DFT results

Sr3Te2S (P-3m1) (at 300 K) was studied in r²SCAN+rVV10, where its phonon thermal conductivity in the a direction inside one 100 nm grain equals 2.8 W/(m K), its κL along b in a single 100 nm grain equals 2.8 W/(m K) and its lattice thermal conductivity κL of an individual 100 nm crystallite along the c axis equals 3.0 W/(m K).
Within r²SCAN, rhombohedral AlInO₂ (R3̄m, no. 166) (T/K = 300) (remark: These force constants put the top of the spectrum at 704 cm⁻¹, where frozen waves give 798, so the fit is doubtful; metallic, and in good metals electrons carry most of the heat; the lattice part leaves out scattering by electrons, so may be too high) is found to have a phonon thermal conductivity in the a direction inside one 100 nm grain of 27 W/(m K), a κL along b in a single 100 nm grain of 27 W/(m K) and a lattice thermal conductivity κL of an individual 100 nm crystallite along the c axis of 7.1 W/(m K).
Within r²SCAN, tetragonal LaHO (P4/nmm, no. 129) (T/K = 600) is found to have a phonon thermal conductivity in the a direction inside one 100 nm grain of 3.8 W/(m K), a κL along b in a single 100 nm grain of 3.8 W/(m K) and a lattice thermal conductivity κL of an individual 100 nm crystallite along the c axis of 3.1 W/(m K).
trigonal Sc₂Te₃ (P3̄1c, no. 163) (T/K = 300) was studied in r²SCAN+rVV10, where its phonon thermal conductivity in the a direction inside one 100 nm grain equals 2.3 W/(m K), its κL along b in a single 100 nm grain equals 2.3 W/(m K) and its lattice thermal conductivity κL of an individual 100 nm crystallite along the c axis equals 1.7 W/(m K).
βII-VLi₃O₄ (T/K = 600) was studied in r²SCAN, where its phonon thermal conductivity in the a direction inside one 100 nm grain equals 6.1 W/(m K), its κL along b in a single 100 nm grain equals 4.4 W/(m K) and its lattice thermal conductivity κL of an individual 100 nm crystallite along the c axis equals 7.0 W/(m K).
Within r²SCAN, Sr3HoRhO6 (R-3c) (at 600 K) is found to have a phonon thermal conductivity in the a direction inside one 100 nm grain of 1.9 W/(m K), a κL along b in a single 100 nm grain of 1.9 W/(m K) and a lattice thermal conductivity κL of an individual 100 nm crystallite along the c axis of 3.2 W/(m K).
Nd2TiO5 (Pnma) (at 300 K) was studied in r²SCAN, where its phonon thermal conductivity in the a direction inside one 100 nm grain equals 2.6 W/(m K), its κL along b in a single 100 nm grain equals 5.4 W/(m K) and its lattice thermal conductivity κL of an individual 100 nm crystallite along the c axis equals 2.3 W/(m K).
hexagonal ZnO (P6₃mc, no. 186) (T/K = 300) was studied in r²SCAN, where its phonon thermal conductivity in the a direction inside one 100 nm grain equals 19 W/(m K), its κL along b in a single 100 nm grain equals 19 W/(m K) and its lattice thermal conductivity κL of an individual 100 nm crystallite along the c axis equals 13 W/(m K).
Within r²SCAN+rVV10, TiSnO3 (P21/m) (at 300 K) is found to have a phonon thermal conductivity in the a direction inside one 100 nm grain of 1.9 W/(m K), a κL along b in a single 100 nm grain of 4.4 W/(m K) and a lattice thermal conductivity κL of an individual 100 nm crystallite along the c axis of 2.4 W/(m K).
Within r²SCAN+U, orthorhombic Cr₂BaO₄ (Pmmn, no. 59) (T/K = 300) is found to have a phonon thermal conductivity in the a direction inside one 100 nm grain of 14 W/(m K), a κL along b in a single 100 nm grain of 4.0 W/(m K) and a lattice thermal conductivity κL of an individual 100 nm crystallite along the c axis of 15 W/(m K).
Within r²SCAN+U, tetragonal SnCrBiO₆ (P4₂nm, no. 102) (T/K = 600) is found to have a phonon thermal conductivity in the a direction inside one 100 nm grain of 6.0 W/(m K), a κL along b in a single 100 nm grain of 6.0 W/(m K) and a lattice thermal conductivity κL of an individual 100 nm crystallite along the c axis of 5.3 W/(m K).
Within r²SCAN, orthorhombic SnCoCuS₄ (Imma, no. 74) (T/K = 300) is found to have a phonon thermal conductivity in the a direction inside one 100 nm grain of 3.9 W/(m K), a κL along b in a single 100 nm grain of 3.6 W/(m K) and a lattice thermal conductivity κL of an individual 100 nm crystallite along the c axis of 3.1 W/(m K).
Within r²SCAN, orthorhombic SrGeOS (Pbcm, no. 57) (T/K = 300) is found to have a phonon thermal conductivity in the a direction inside one 100 nm grain of 1.2 W/(m K), a κL along b in a single 100 nm grain of 2.2 W/(m K) and a lattice thermal conductivity κL of an individual 100 nm crystallite along the c axis of 6.6 W/(m K).
Within r²SCAN+rVV10, AuF (P21/m) (at 600 K) is found to have a phonon thermal conductivity in the a direction inside one 100 nm grain of 0.86 W/(m K), a κL along b in a single 100 nm grain of 8.9 W/(m K) and a lattice thermal conductivity κL of an individual 100 nm crystallite along the c axis of 1.4 W/(m K).
orthorhombic GaCa₃P₃ (Cmce, no. 64) (T/K = 600) was studied in r²SCAN, where its phonon thermal conductivity in the a direction inside one 100 nm grain equals 1.2 W/(m K), its κL along b in a single 100 nm grain equals 1.2 W/(m K) and its lattice thermal conductivity κL of an individual 100 nm crystallite along the c axis equals 1.3 W/(m K).
Within r²SCAN, monoclinic SbO₅P (C2/c, no. 15) (T/K = 600) is found to have a phonon thermal conductivity in the a direction inside one 100 nm grain of 2.4 W/(m K), a κL along b in a single 100 nm grain of 2.1 W/(m K) and a lattice thermal conductivity κL of an individual 100 nm crystallite along the c axis of 3.2 W/(m K).
triclinic Na₄GeO₄ (P1̄, no. 2) (T/K = 300) was studied in r²SCAN, where its phonon thermal conductivity in the a direction inside one 100 nm grain equals 2.7 W/(m K), its κL along b in a single 100 nm grain equals 2.8 W/(m K) and its lattice thermal conductivity κL of an individual 100 nm crystallite along the c axis equals 2.8 W/(m K).
tetragonal MnCs₂F₄ (I4/mmm, no. 139) (T/K = 300) was studied in r²SCAN+U, where its phonon thermal conductivity in the a direction inside one 100 nm grain equals 1.6 W/(m K), its κL along b in a single 100 nm grain equals 1.6 W/(m K) and its lattice thermal conductivity κL of an individual 100 nm crystallite along the c axis equals 0.78 W/(m K).
Within r²SCAN+rVV10, trigonal Mo₂TeSe₃ (P3m1, no. 156) (T/K = 600) is found to have a phonon thermal conductivity in the a direction inside one 100 nm grain of 11 W/(m K), a κL along b in a single 100 nm grain of 11 W/(m K) and a lattice thermal conductivity κL of an individual 100 nm crystallite along the c axis of 0.36 W/(m K).
monoclinic Ta₂SrO₆ (C2/m, no. 12) (T/K = 300) was studied in r²SCAN, where its phonon thermal conductivity in the a direction inside one 100 nm grain equals 3.4 W/(m K), its κL along b in a single 100 nm grain equals 7.4 W/(m K) and its lattice thermal conductivity κL of an individual 100 nm crystallite along the c axis equals 2.7 W/(m K).
Within r²SCAN, RbBiO2 (C2/c) (at 300 K) is found to have a phonon thermal conductivity in the a direction inside one 100 nm grain of 1.5 W/(m K), a κL along b in a single 100 nm grain of 0.64 W/(m K) and a lattice thermal conductivity κL of an individual 100 nm crystallite along the c axis of 2.3 W/(m K).
rhombohedral IrNiF₆ (R3̄, no. 148) (T/K = 300) was studied in r²SCAN+U, where its phonon thermal conductivity in the a direction inside one 100 nm grain equals 6.6 W/(m K), its κL along b in a single 100 nm grain equals 6.6 W/(m K) and its lattice thermal conductivity κL of an individual 100 nm crystallite along the c axis equals 8.9 W/(m K).
rhombohedral ErOF (T/K = 600) was studied in r²SCAN, where its phonon thermal conductivity in the a direction inside one 100 nm grain equals 3.1 W/(m K), its κL along b in a single 100 nm grain equals 3.1 W/(m K) and its lattice thermal conductivity κL of an individual 100 nm crystallite along the c axis equals 2.1 W/(m K).
monoclinic GaInLa₂O₆ (P2₁/c, no. 14) (T/K = 600) was studied in r²SCAN, where its phonon thermal conductivity in the a direction inside one 100 nm grain equals 2.1 W/(m K), its κL along b in a single 100 nm grain equals 1.9 W/(m K) and its lattice thermal conductivity κL of an individual 100 nm crystallite along the c axis equals 2.1 W/(m K).
monoclinic W₂YKO₈ (C2/c, no. 15) (T/K = 300) was studied in r²SCAN, where its phonon thermal conductivity in the a direction inside one 100 nm grain equals 2.0 W/(m K), its κL along b in a single 100 nm grain equals 1.6 W/(m K) and its lattice thermal conductivity κL of an individual 100 nm crystallite along the c axis equals 2.8 W/(m K).
Within r²SCAN, triclinic RbAuS₂O₈ (P1̄, no. 2) (T/K = 300) is found to have a κL along b in a single 100 nm grain of 0.60 W/(m K) and a lattice thermal conductivity κL of an individual 100 nm crystallite along the c axis of 0.80 W/(m K).
Within r²SCAN+U, MnB2O4 (C2/c) (at 600 K) is found to have a phonon thermal conductivity in the a direction inside one 100 nm grain of 3.1 W/(m K), a κL along b in a single 100 nm grain of 5.4 W/(m K) and a lattice thermal conductivity κL of an individual 100 nm crystallite along the c axis of 7.4 W/(m K).
β-ZnB₄O₇ (T/K = 600) was studied in r²SCAN, where its phonon thermal conductivity in the a direction inside one 100 nm grain equals 7.2 W/(m K), its κL along b in a single 100 nm grain equals 7.1 W/(m K) and its lattice thermal conductivity κL of an individual 100 nm crystallite along the c axis equals 8.5 W/(m K).
hexagonal MgK₆O₄ (P6₃mc, no. 186) (T/K = 300) was studied in r²SCAN, where its phonon thermal conductivity in the a direction inside one 100 nm grain equals 1.4 W/(m K), its κL along b in a single 100 nm grain equals 1.4 W/(m K) and its lattice thermal conductivity κL of an individual 100 nm crystallite along the c axis equals 1.6 W/(m K).
Within r²SCAN, orthorhombic RuY₃O₇ (C222₁, no. 20) (T/K = 300) is found to have a phonon thermal conductivity in the a direction inside one 100 nm grain of 1.5 W/(m K), a κL along b in a single 100 nm grain of 1.6 W/(m K) and a lattice thermal conductivity κL of an individual 100 nm crystallite along the c axis of 2.3 W/(m K).
Within r²SCAN+rVV10, monoclinic Ga₂CuAgTe₂Se₂ (C2, no. 5) (T/K = 300) is found to have a phonon thermal conductivity in the a direction inside one 100 nm grain of 1.3 W/(m K), a κL along b in a single 100 nm grain of 1.1 W/(m K) and a lattice thermal conductivity κL of an individual 100 nm crystallite along the c axis of 1.4 W/(m K).
GaSe (C2/m) (at 300 K) was studied in r²SCAN+rVV10, where its phonon thermal conductivity in the a direction inside one 100 nm grain equals 1.4 W/(m K), its κL along b in a single 100 nm grain equals 8.7 W/(m K) and its lattice thermal conductivity κL of an individual 100 nm crystallite along the c axis equals 1.9 W/(m K).